Computed values

compound  symmetry  theory  unit cell volume [Å³]  number of formula units Z  volume per atom [Å³]
La21Mn8In7C12  Fm-3m  DFT-r2SCAN  4652  4  24.23